Calculated properties

Compound  Symmetry  Method  Remark  Result
RbLuSe2  R-3m  DFT (PBE)  -  total magnetic moment 0.00 μB per formula unit
Li2NbOF5  Cm  DFT (r2SCAN)  -  magnetic moment per formula unit 0.00 μB
Co1 Fe1 Mo1 Si1  F-43m  DFT (r2SCAN)  another spin order may be lower  total magnetic moment 2.84 μB per formula unit
N3 Ti1 W1  R3m  DFT (r2SCAN)  -  magnetic moment 0.00 μB/formula unit